First-principles data

Zr3S4Te2 (P3m1), -1% biaxial strain in the (0001) plane | HSE12s | density of states within about 0.2 eV of the Fermi level 0.168 states/eV per atom
Ta₂VMoGa₂ (P-4m2, No. 115) | DFT-PBEsol | volume 15.4 Å³ per atom